First-principles data

monoclinic Ca4PtPd (space group C2/m) by HISS => unit cell volume (12 atoms) 404.4 Å³
rhombohedral La2Au15Sn2 (space group R-3m) by r2SCAN => unit cell volume (hexagonal axes, Z = 3) 1164 Å³
monoclinic ScCF (space group C2/m) by r²SCAN+rVV10 => unit cell volume 159.1 Å³, number of formula units Z 4
hexagonal Os5B6 (space group P6_3/mmc) by r2SCAN => unit cell volume 219.1 Å³, number of atoms in the cell 22, volume per atom 9.960 Å³
rhombohedral Al5P3As2 (space group R3m) by r²SCAN-L => unit cell volume (hexagonal axes) 638.3 Å³, number of formula units Z 3
tetragonal Al2Zr2TeSe (space group P4mm) by LDA => unit cell volume 124.9 Å³, number of formula units Z 1, volume per atom 20.82 Å³
hexagonal Hf6NiSb2 (space group P-62m) by r2SCAN => unit cell volume 184.4 Å³, number of atoms in the cell 9
trigonal W5MoN6 (space group P3m1) by HSE06 => unit cell volume 138.4 Å³, number of atoms in the cell 12, volume per atom 11.53 Å³
orthorhombic boron nitride (space group Amm2) by r2SCAN => unit cell volume 95.52 Å³, number of atoms in the cell 12
monoclinic Sn2Sb2Te3Se2 (space group Cm) by BEEF-vdW => unit cell volume 608.1 Å³, number of atoms in the cell 18, volume per atom 33.78 Å³
Fe9Ga2Ge3Te8 (space group P3m1) by r2SCAN => unit cell volume (22 atoms) 489.5 Å³
TiAl3-type TaPd3 by revPBE => unit cell volume (8 atoms) 126.2 Å³
NASICON-type RbSn2P3O12 by r2SCAN => unit cell volume (hexagonal axes) 1450 Å³, number of atoms in the cell 108, volume per atom 13.43 Å³
hexagonal BaSn2 (space group P6/mmm) by HSE06 => unit cell volume (3 atoms) 107.6 Å³, volume per atom 35.87 Å³
orthorhombic MgCuP (space group Pnma) by PBE => unit cell volume 179.9 Å³, number of atoms in the cell 12
monoclinic bismuth orthoborate (space group P2_1/c) by r²SCAN+rVV10 => unit cell volume (Z = 4) 256.8 Å³